DFT results

r2SCAN+D3(BJ) predicts that SiO2 (I-42d) has a unit cell volume of 173.6 Å³ and a number of formula units Z of 4.
MACE-MPA-0 (machine-learned potential) gives monoclinic copper phosphide (CuP4) (P2_1/c) a unit-cell volume (Z = 2) of 166.0 Å³.